formula & space group & measured & method & remark & E_form [eV/atom] \\
\hline
trigonal CaSrNI & #164 & - & LDA & - & -1.7 \\
tetragonal ThOSe & #129 & - & revPBE & - & -2.8 \\
monoclinic Sn2SrS3 & #14 & - & r²SCAN+rVV10 & - & -1.1 \\
C10H22Cl4Se2Sn & C2/c & - & r²SCAN+rVV10 & - & -0.3 \\
ZnPo & F-43m & - & HSE06 & - & -0.4 \\
trigonal Nb2SnCa3O9 & #164 & - & PBEsol & - & -2.6 \\
monoclinic IrTeI & #11 & - & r²SCAN+rVV10 & - & -0.2 \\
tetragonal GaSiO3 & #88 & - & r2SCAN & - & -2.4 \\
Li2SO4·H2O & P21 & formation enthalpy -414.2 kcal/mol for Li2SO4(H2O), or -1.7961 eV/atom (298 K) & PBEsol & - & -1.7 \\
orthorhombic PtPdV & #42 & - & LDA & doubtful: it includes the strain energy of another functional's geometry & -0.5 \\
cubic Na3N & #221 & - & rev-vdW-DF2 & - & 0.2 \\
monoclinic Ag2PtSr5 & #15 & - & r2SCAN & - & -0.4 \\